WNb2 [No. 164]; SevenNet-0 (machine-learned potential); formation energy: -0.11 eV per atom
WRuGe2 [Fm-3m]; PET-MAD-S 1.6 (machine-learned potential) (remark: without LO-TO splitting); highest zone-center phonon frequency: 208 cm⁻¹
Ag2TiBr6 [No. 162]; r²SCAN+rVV10; volume: 27.7 Å³ per atom
La3Mg3Ni2Al [P-62m], (10-11) surface, no spin; DFT (r2SCAN); work function: 3.17 eV